hybrid DFT (HSE06) predicts that Mg2SnSeI4 in Cmcm has a computed minimum vertical gap between the valence and conduction bands of 2.51 eV.
hybrid DFT (HSE06) predicts that LiGaSi2O6 in P21/c has a computed minimum vertical gap between the valence and conduction bands of 6.58 eV and a computed fundamental gap including spin–orbit effects of 6.58 eV.
hybrid DFT (HSE06) predicts that TlIn3S3 in Pnnm has a computed minimum vertical gap between the valence and conduction bands of 1.42 eV.
hybrid DFT (HSE06) predicts that Tl2BiF5 in Immm has a computed minimum vertical gap between the valence and conduction bands of 4.74 eV, a computed fundamental gap including spin–orbit effects of 3.95 eV and a computed minimum direct band gap with spin-orbit coupling of 3.96 eV.
hybrid DFT (HSE06) gives Ho(NO3)3 in P21/c (remark: 4f levels left out) a computed minimum vertical gap between the valence and conduction bands of 5.35 eV.
hybrid DFT (HSE06) predicts that CsYP2O7 in P21/c has a computed minimum vertical gap between the valence and conduction bands of 6.97 eV and a computed fundamental gap including spin–orbit effects of 6.94 eV.
hybrid DFT (HSE06) predicts that Rb3TlPu2Se6 in C2/m has a computed minimum vertical gap between the valence and conduction bands of 0.61 eV.
hybrid DFT (HSE06) predicts that CsAuTe3 in C2/c has a computed minimum vertical gap between the valence and conduction bands of 1.41 eV, a computed fundamental gap including spin–orbit effects of 1.13 eV and a computed minimum direct band gap with spin-orbit coupling of 1.33 eV.
hybrid DFT (HSE06) predicts that AgCuZnSnTe4 in I-4 has a computed minimum vertical gap between the valence and conduction bands of 0.92 eV.
DFT (r2SCAN) predicts that GeIrTe in P21/c has a computed minimum vertical gap between the valence and conduction bands of 1.27 eV and a computed fundamental gap including spin–orbit effects of 0.94 eV.
DD-r2SCANH gives ErBiW2O9 in Pnma (on the r2SCAN structure) (remark: 4f levels left out) a computed minimum vertical gap between the valence and conduction bands of 5.13 eV.
hybrid DFT (HSE06) predicts that NaSi2N3 in Cmc21 has a computed minimum vertical gap between the valence and conduction bands of 5.89 eV.
r2SCAN+rVV10 gives LiBH4 in Pnma a computed minimum vertical gap between the valence and conduction bands of 7.47 eV.
hybrid DFT (HSE06) predicts that Li3Cr3SiO8 in R-3m has a computed minimum vertical gap between the valence and conduction bands of 5.04 eV.
hybrid DFT (HSE06) predicts that C4H6NO5Rh in P21/c has a computed minimum vertical gap between the valence and conduction bands of 2.40 eV and a computed fundamental gap including spin–orbit effects of 2.40 eV.
hybrid DFT (HSE06) predicts that K3MgMn2Cl9 in P-3m1 has a computed minimum vertical gap between the valence and conduction bands of 5.51 eV.
hybrid DFT (HSE06) predicts that ordered Cd0.5Zn0.5SiAs2 in I-4 has a computed minimum vertical gap between the valence and conduction bands of 1.69 eV and a computed fundamental gap including spin–orbit effects of 1.63 eV.
hybrid DFT (HSE06) predicts that MgBi in P212121 has a computed minimum vertical gap between the valence and conduction bands of 0.32 eV and a computed fundamental gap including spin–orbit effects of 0.00 eV.
hybrid DFT (HSE06) gives YBiO2F2 in P-4m2 a computed minimum vertical gap between the valence and conduction bands of 4.40 eV, a computed fundamental gap including spin–orbit effects of 2.70 eV and a computed minimum direct band gap with spin-orbit coupling of 3.84 eV.
hybrid DFT (HSE06) gives Cs2AgVBr6 in Fm-3m a computed minimum vertical gap between the valence and conduction bands of 2.51 eV.
hybrid DFT (HSE06) predicts that CsBiBrF3 in C2/m has a computed minimum vertical gap between the valence and conduction bands of 5.16 eV, a computed fundamental gap including spin–orbit effects of 4.16 eV and a computed minimum direct band gap with spin-orbit coupling of 4.38 eV.
hybrid DFT (HSE06) predicts that ordered MgSe0.2S0.8 in I4/mmm has a computed minimum vertical gap between the valence and conduction bands of 3.66 eV and a computed fundamental gap including spin–orbit effects of 3.43 eV.
hybrid DFT (HSE06) gives TlPrP2Se6 in P21/c (remark: 4f levels left out) a computed minimum vertical gap between the valence and conduction bands of 2.64 eV, a computed fundamental gap including spin–orbit effects of 2.51 eV and a computed minimum direct band gap with spin-orbit coupling of 2.62 eV.
hybrid DFT (HSE06) gives Ru(TeO3)2 in P21/c a computed minimum vertical gap between the valence and conduction bands of 2.09 eV.
DFT (r2SCAN) gives CaU2O7 in R-3m a computed minimum vertical gap between the valence and conduction bands of 2.44 eV and a computed fundamental gap including spin–orbit effects of 1.95 eV.
hybrid DFT (HSE06) predicts that BaAg2SnSe2S2 in C2 has a computed minimum vertical gap between the valence and conduction bands of 1.50 eV, a computed fundamental gap including spin–orbit effects of 1.09 eV and a computed minimum direct band gap with spin-orbit coupling of 1.50 eV.
hybrid DFT (HSE06) predicts that C8H15N3O3S in P-1 has a computed minimum vertical gap between the valence and conduction bands of 4.24 eV and a computed fundamental gap including spin–orbit effects of 4.22 eV.
hybrid DFT (HSE06) gives C13H9ClN2O2S in P-1 a computed minimum vertical gap between the valence and conduction bands of 3.42 eV and a computed fundamental gap including spin–orbit effects of 3.27 eV.
hybrid DFT (HSE06) predicts that Ac2ONBr in I-4m2 has a computed minimum vertical gap between the valence and conduction bands of 2.66 eV, a computed fundamental gap including spin–orbit effects of 1.75 eV and a computed minimum direct band gap with spin-orbit coupling of 2.61 eV.
hybrid DFT (HSE06) gives BaCdBe2Cl8 in R-3 a computed minimum vertical gap between the valence and conduction bands of 5.62 eV and a computed fundamental gap including spin–orbit effects of 5.62 eV.
hybrid DFT (HSE06) predicts that stannite Cu2HgGeS4 in I-42m has a computed minimum vertical gap between the valence and conduction bands of 1.09 eV, a computed fundamental gap including spin–orbit effects of 1.08 eV and a computed minimum direct band gap with spin-orbit coupling of 1.08 eV. In the lab, Cu2HgGeS4 (high-temperature orthorhombic, Pmn21) shows a band gap of 1.6 eV.
hybrid DFT (HSE06) predicts that Na2Mg2BiP in P4mm has a computed minimum vertical gap between the valence and conduction bands of 0.98 eV, a computed fundamental gap including spin–orbit effects of 0.52 eV and a computed minimum direct band gap with spin-orbit coupling of 0.52 eV.